Computed values

Crystal & Space group & Functional & DOS at the Fermi level [per eV per atom] \\
\hline
Pd6AlSn2 & P-62m & r²SCAN & 0.33 \\
ZrCu2Zn & Fm-3m & r²SCAN & 0.31 \\